First-principles data

Calculations on Be6C2MgN2 (R-3m) with AFQMC on the volume (with the RPA's size correction) yield a V0 (AFQMC) of 7.19 Å³/atom, an auxiliary-field quantum Monte Carlo correction to the volume of 0.8 % and an AFQMC bulk modulus of 199 GPa.